{"formula": "3C-silicon carbide", "sg": "F-43m", "case": "+2% uniaxial deformation along [110], cell otherwise fixed", "xc": "rSCAN", "remark": "doubtful: the result may have an error that comes from the set-up or the analysis", "electron effective mass [mₑ]": 0.30, "measured": "unstrained SiC (zincblende, F-43m): electron mass = 0.31 m_e"}
{"formula": "alpha-titanium nitride iodide", "case": "freestanding sheet, 3 layers thick", "xc": "DFT-LDA", "cleaving energy [J/m2]": 0.15}
{"formula": "Gd2Ga3Al7", "sg": "P6322", "xc": "PBE+U", "largest single-site spin moment (m_max) [μ_B]": 6.960}
{"formula": "Bi2LuO4Cl", "sg": "P4/mmm", "xc": "DFT (PBEsol)", "remark": "without LO-TO splitting", "maximum zone-center phonon frequency (no LO-TO splitting) [cm^-1]": 542}
{"formula": "Fe2SbO6", "sg": "C2", "xc": "r2SCAN+U", "cell volume per atom [Å^3/atom]": 10.7}
{"formula": "MgClF (magnesium chloride fluoride)", "sg": "P4/nmm", "xc": "hybrid DFT (HSE06)", "computed band gap E_g [eV]": 6.10}
{"formula": "Pd2YSi2", "sg": "I4/mmm", "xc": "DFT (PBEsol)", "ρ_ph(300 K) in the ab plane [micro-ohm cm]": 22.02, "ρ_c (phonon-limited, 300 K) [micro-ohm cm]": 9.212, "electron-phonon coupling parameter": 0.387, "electronic mean free path at T = 300 K [nm]": 8.098}
{"formula": "ordered Ga0.5Al0.5N", "sg": "R3m", "case": "(11-20) surface, 4.7-Å-thick slab", "xc": "HSE06@PBE", "surface ionization potential (IP) [eV]": 6.23}
{"formula": "Ti2O7C2", "sg": "P-1", "xc": "r2SCAN+rVV10", "computed min. direct gap [eV]": 2.46}
{"formula": "MgZnSe2", "sg": "P3m1", "xc": "DFT (PBEsol)", "frequency of the lowest Γ-point optical mode (negative values denote imaginary frequencies) [cm^-1]": 49.43, "one-third of the trace of the high-frequency dielectric tensor": 5.985, "average κ_L at 300 K [W m⁻¹ K⁻¹]": 10.98, "κ_L perpendicular to c at 300 K [W m⁻¹ K⁻¹]": 11.55, "lattice thermal conductivity parallel to c (300 K) [W m⁻¹ K⁻¹]": 9.856, "isotopically pure lattice thermal conductivity κ_pure at 300 K, averaged over x, y and z [W m⁻¹ K⁻¹]": 11.56}
{"formula": "Pt3Cs2Se4", "sg": "Fmmm", "xc": "r2SCAN+rVV10", "mass density [g/cm³]": 7.55, "decomposition energy (negative if stable) [meV per atom]": -9, "E_coh per atom [eV atom⁻¹]": 4.23}
{"formula": "ZrMgGe", "sg": "Pnma", "case": "compare: mixture", "xc": "RPBE against the same mixture", "energy above the competing-phase mixture (RPBE) [meV per atom]": 71}
{"formula": "BiAgBa2", "sg": "Fm-3m", "xc": "r2SCAN+rVV10", "cell volume per atom [Å^3/atom]": 36.3}
{"formula": "BiTl2K", "sg": "Fm-3m", "xc": "DFT (r2SCAN)", "computed band gap E_g [eV]": 0.00}
{"formula": "CaYNiH5", "sg": "Ama2", "xc": "DFT (r2SCAN)", "mass density [g/cm³]": 3.94, "decomposition energy (negative if stable) [meV per atom]": -3, "E_coh per atom [eV atom⁻¹]": 3.44}
{"formula": "B3 zinc(II) oxide", "xc": "DFT (PBEsol)", "computed minimum direct energy gap [eV]": 0.579, "measured": "band gap = 3.27 eV (zinc blende)"}